DFT results

We ran r2SCAN with HSE06 band edges on C on N's site in Be2PN3 [Cmc21] (site 4a at 0 0.35 0.86) and found that its PL FWHM (300 K, electron capture, initial charge 0) is 0.72 eV. When the Y vacancy in triclinic Y₄Zr₃O₁₂ [No. 2] (Wyckoff site 2i, x = 0.3, y = 0.13, z = 0.61) is calculated with r2SCAN with HSE06 band edges (remark: further charges may be stable), the PL FWHM (300 K, electron capture, initial charge -2) is 0.72 eV. When a Sr substitutional on Si in 4H-SiC (on the 2a site, fractional coordinates 0, 0, 0) is calculated with HSE, the full width at half maximum of the emission band at 300 K for hole capture at charge -2 is 0.43 eV. We ran r2SCAN+rVV10 with HSE06 band edges on a S-on-Hg antisite defect in cubic HgCd₃S₄ [No. 215] and found that its PL FWHM (300 K, electron capture, initial charge +1) is 0.40 eV. We ran r2SCAN with HSE06 band edges on a Mo substitutional on As in trigonal CaAs₂O₆ [No. 162] and found that its full width at half maximum of the emission band at 300 K for hole capture at charge 0 is 0.67 eV. We ran r2SCAN with HSE06 band edges on La on Sr's site in Sr7Zr(BO3)6 [R-3] (site 3a at 0 0 0) (remark: further charges may be stable) and found that its full width at half maximum of the emission band at 300 K for hole capture at charge 0 is 0.76 eV. We ran r2SCAN with HSE06 band edges on an As substitutional on S in tetragonal Zn₃P₂S₈ [No. 118] (Wyckoff site 8i, x = 0.02, y = 0.75, z = 0.86) and found that its PL FWHM (300 K, electron capture, initial charge 0) is 0.43 eV. When a Ru interstitial in zinc-blende GaAs [No. 216] is calculated with DD-RSH-CAM, the PL FWHM (300 K, electron capture, initial charge +2) is 0.24 eV. We ran r2SCAN with HSE06 band edges on a Fe substitutional on Ga in tetragonal SrLaGaO₄ [No. 107] (remark: further charges may be stable) and found that its PL FWHM (300 K, electron capture, initial charge +1) is 0.74 eV. We ran r2SCAN with HSE06 band edges on the As vacancy in chalcopyrite BeSnAs₂ [No. 122] and found that its full width at half maximum of the emission band at 300 K for hole capture at charge -1 is 0.22 eV. When the Li vacancy in beta-LiAsSe₂ is calculated with r2SCAN with HSE06 band edges (remark: further charges may be stable), the PL FWHM (300 K, electron capture, initial charge 0) is 0.39 eV. When Se vacancy in ZnAlPSe [R3m] is calculated with r2SCAN with HSE06 band edges (remark: further charges may be stable), the PL FWHM (300 K, electron capture, initial charge +2) is 0.42 eV. We ran r2SCAN with HSE06 band edges on a vanadium substitutional on Sn in orthorhombic CaSnO₃ and found that its full width at half maximum of the emission band at 300 K for hole capture at charge 0 is 0.63 eV. We ran r2SCAN+rVV10 with HSE06 band edges on N on S's site in CsCuS4 [P212121] (site 4a at 0.15 0.36 0.85) and found that its full width at half maximum of the emission band at 300 K for hole capture at charge -1 is 0.41 eV. We ran r2SCAN with HSE06 band edges on a Ta-on-In antisite defect in double perovskite Sr₂InTaO₆ (remark: further charges may be stable) and found that its full width at half maximum of the emission band at 300 K for hole capture at charge +1 is 0.64 eV. When Cr on V's site in V2O5 [Pnma] (site 4c at 0.37 0.25 0.02) is calculated with r2SCAN+rVV10 with HSE06 band edges (remark: further charges may be stable), the PL FWHM (300 K, electron capture, initial charge +1) is 0.58 eV. When the O vacancy in tetragonal TiSnO₄ [No. 109] (site multiplicity 8, Wyckoff letter b, coordinates 0, 0.2, 0.24) is calculated with r2SCAN with HSE06 band edges (remark: further charges may be stable), the full width at half maximum of the emission band at 300 K for hole capture at charge 0 is 0.69 eV. When Cl on S's site in Cs2Ni3S4 [P63/mmc] (site 4e at 0 0 0.15) is calculated with r2SCAN+rVV10 with HSE06 band edges (remark: further charges may be stable), the PL FWHM (300 K, electron capture, initial charge +1) is 0.34 eV. We ran r2SCAN+rVV10 with HSE06 band edges on In vacancy in Sr3In2P4 [Pnnm] and found that its full width at half maximum of the emission band at 300 K for hole capture at charge -3 is 0.27 eV. We ran r2SCAN+rVV10 with HSE06 band edges on a H interstitial in trigonal SrCa₂Se₃ [No. 164] and found that its PL FWHM (300 K, electron capture, initial charge 0) is 0.48 eV. We ran r2SCAN+rVV10 with HSE06 band edges on a native Bi interstitial in monoclinic BiIn₃S₄ [No. 9] (remark: further charges may be stable) and found that its PL FWHM (300 K, electron capture, initial charge +2) is 0.25 eV. When interstitial Mg in ZrO2 [P42/nmc] is calculated with DD-RSH-CAM (remark: further charges may be stable), the full width at half maximum of the emission band at 300 K for hole capture at charge +1 is 0.69 eV. When a Cr substitutional on Ge in cubic K₄GeSe₄ [No. 218] (on the 2a site, fractional coordinates 0, 0, 0) is calculated with r2SCAN+rVV10 with HSE06 band edges, the full width at half maximum of the emission band at 300 K for hole capture at charge -1 is 0.43 eV. We ran r2SCAN with HSE06 band edges on a Mn substitutional on Sc in rhombohedral CaSc₂TiO₆ [No. 146] (on the 3a site, fractional coordinates 0, 0, 0.22) (remark: further charges may be stable) and found that its full width at half maximum of the emission band at 300 K for hole capture at charge 0 is 0.71 eV. We ran r2SCAN with HSE06 band edges on a vanadium substitutional on Li in triclinic Cs₃LiTi₇O₁₆ [No. 1] (remark: further charges may be stable) and found that its PL FWHM (300 K, electron capture, initial charge +4) is 0.65 eV. We ran r2SCAN with HSE06 band edges on a Ni substitutional on Mg in tetragonal MgSb₂O₄ [No. 135] and found that its PL FWHM (300 K, electron capture, initial charge +1) is 0.64 eV. When Nb on Ti's site in ilmenite-type ZnTiO3 [R-3] is calculated with r2SCAN with HSE06 band edges, the full width at half maximum of the emission band at 300 K for hole capture at charge 0 is 0.55 eV. We ran r2SCAN with HSE06 band edges on the F vacancy in hexagonal Ag₂HfF₆ [No. 189] (Wyckoff position 3g (0.66, 0, 0.5)) and found that its full width at half maximum of the emission band at 300 K for hole capture at charge -1 is 0.56 eV. We ran r2SCAN with HSE06 band edges on a Mo interstitial in orthorhombic Si₂(CN₂)N₂ [No. 41] and found that its PL FWHM (300 K, electron capture, initial charge +1) is 0.72 eV. We ran r2SCAN with HSE06 band edges on F on O's site in La2MgTiO6 [P21/c] (site 4e at 0.33 0.22 0.04) (remark: further charges may be stable) and found that its full width at half maximum of the emission band at 300 K for hole capture at charge 0 is 0.65 eV. When a C substitutional on N in orthorhombic InAlN₂ [No. 33] (on the 4a site, fractional coordinates 0.1, 0.15, 0.41) is calculated with r2SCAN with HSE06 band edges, the full width at half maximum of the emission band at 300 K for hole capture at charge -1 is 0.40 eV. We ran r2SCAN with HSE06 band edges on interstitial S in MgAl2S4 [Pnma] and found that its full width at half maximum of the emission band at 300 K for hole capture at charge -2 is 0.53 eV.